With r²SCAN+U, we obtain for GaCrF4 in C2/c a G-modulus of 28.2 GPa, a modulus of elasticity in tension of 68.3 GPa, a Poisson ratio (ν) of 0.21, a density of 4.08 g/cc, a B of 39.2 GPa and a universal anisotropic index of 1.2.
Calculations on monoclinic Ag1 O4 P1 in C2/c, #15 with r2SCAN yield a highest polar longitudinal optical phonon frequency of 1095 cm-1.
With r²SCAN+rVV10, we obtain for tetragonal Br7 Cs3 Pd2 in I4/mmm, #139 a nearest-neighbour bond length d(Pd–Br) of 2.62 Å and a nearest-neighbour bond length d(Cs–Br) of 3.60 Å.
With r²SCAN+SOC, we obtain for electrons in Pt2CuIn in P4/mmm (remark: The undoped crystal's own electrons and holes change the coefficient by 10 μV/K or more up to 10²¹ per cm³ at 300 K, up to 10²¹ at 600 K and up to 10²¹ at 900 K, and the second set's often at heavier doping and lower temperature too. Those values, of which some even have their sign reversed, hang on the overlap, and on giving electrons and holes the same relaxation time) a thermoelectric power at 600 K and a carrier density of 1e+18 cm⁻³ of 1 μV/K, a thermoelectric power at 600 K and a carrier density of 1e+19 cm⁻³ of 1 μV/K, a thermoelectric power at 600 K and a carrier density of 1e+20 cm⁻³ of 1 μV/K and a thermoelectric power at 600 K and a carrier density of 1e+21 cm⁻³ of 1 μV/K.
Calculations on tetragonal Ni7 Pt1 in P4/mmm, #123 (lattice parameters set to Fe7Pt values) with PBEsol yield a reflectivity at 589 nm of 68.14 %, a refractive index at 589 nm of 2.203, a k (589 nm) of 4.171, a refractive index at 193 nm of 1.050 and a k (193 nm) of 1.776.
With r2SCAN, we obtain for orthorhombic P3 V1 in Imm2, #44 a volume per atom of 14 Å³ per atom.
With r²SCAN+rVV10, we obtain for Sn3Te2I2 in C2/m an E_hull of 26 meV per atom, a cohesive energy (E_coh) of 2.98 eV per atom, a density of 5.61 g/cc and a DFT+SOC formation energy of -0.344 eV per atom.
Calculations on orthorhombic Co1 Ge1 Na2 O4 in Pmn21, #31 with r²SCAN+U yield a mean Bader charge on sodium atoms of 0.87 e, a mean Bader charge on cobalt atoms of 1.33 e, a mean Bader charge on germanium atoms of 2.41 e and a mean Bader charge on oxygen atoms of -1.37 e.
With r2SCAN, we obtain for triclinic Hf2 N2 O1 in P1, #1 an E_coh (SOC) of 7.35 eV per atom.
With r²SCAN+rVV10, we obtain for trigonal Bi2 Ge2 S5 in P-3m1, #164 a lowest zone-centre optic mode frequency (negative when imaginary) of -95.49 cm-1.
Calculations on monoclinic F6 Hg3 Si1 Te2 in C2/m, #12 with r²SCAN+rVV10 yield an E_hull of 0.0 meV per atom, a cohesive energy (E_coh) of 3.46 eV per atom, a density of 7.28 g/cc and a DFT+SOC formation energy of -2.010 eV per atom.
With HSE06+SOC, we obtain for electrons as charge carriers in trigonal ordered Ge0.5Si0.5O2 in P3121, #152 a thermoelectric power at 600 K and a carrier density of 1e+18 cm⁻³ of -489 μV/K, a thermoelectric power at 600 K and a carrier density of 1e+19 cm⁻³ of -294 μV/K and a thermoelectric power at 600 K and a carrier density of 1e+20 cm⁻³ of -122 μV/K.